Simulation summary

BSb (space group #186), temperature: 300 by DFT-r2SCAN => lattice thermal conductivity along c at 300 K by the Boltzmann equation in r2SCAN 286.08 W/(m K)
InIr3S6 (space group #141), temperature: 300 by r2SCAN+rVV10 => lattice thermal conductivity along c at 300 K by the Boltzmann equation in r2SCAN 14.90 W/(m K)
Rb2BaSnTe4 (space group #18), temperature: 300 by r2SCAN+rVV10 => lattice thermal conductivity along c at 300 K by the Boltzmann equation in r2SCAN 0.33 W/(m K)
WB6O12 (space group R-3), temperature: 300 by DFT-r2SCAN => lattice thermal conductivity along c at 300 K by the Boltzmann equation in r2SCAN 3.09 W/(m K)
Sc2ZrO5 (space group #63), temperature: 300 by DFT-r2SCAN => lattice thermal conductivity along c at 300 K by the Boltzmann equation in r2SCAN 14.46 W/(m K)
K2ZnGeS4 (space group #121), temperature: 300 by DFT-r2SCAN => lattice thermal conductivity along c at 300 K by the Boltzmann equation in r2SCAN 4.76 W/(m K)
Cs3CuSiTe4 (space group P212121), temperature: 300 by DFT-r2SCAN => lattice thermal conductivity along c at 300 K by the Boltzmann equation in r2SCAN 0.26 W/(m K)
ScInS3 (space group #70), temperature: 300 by DFT-r2SCAN => lattice thermal conductivity along c at 300 K by the Boltzmann equation in r2SCAN 1.63 W/(m K)
ZnInAlAs2Se (space group #8), temperature: 300 by DFT-r2SCAN => lattice thermal conductivity along c at 300 K by the Boltzmann equation in r2SCAN 9.20 W/(m K)
LaBiTh2O4 (space group #129), temperature: 300 by DFT-r2SCAN => lattice thermal conductivity along c at 300 K by the Boltzmann equation in r2SCAN 2.43 W/(m K)
calcite LuBO3 (space group #167), temperature: 300 by DFT-r2SCAN => lattice thermal conductivity along c at 300 K by the Boltzmann equation in r2SCAN 9.41 W/(m K)
rock salt SrPo, temperature: 300 by DFT-r2SCAN => lattice thermal conductivity along c at 300 K by the Boltzmann equation in r2SCAN 6.29 W/(m K)